Calculations on MnIn2I4 [I-42m] with r²SCAN+U+rVV10 yield a volume of the conventional unit cell of 565.2 Å³, a number of formula units Z of 2 and a volume per atom of 40.37 Å³.
With MACE-MPA-0 (machine-learned potential), we obtain for GaBiSe4 [Cmmm] a unit cell volume of 334.8 Å³ and a number of formula units Z of 2.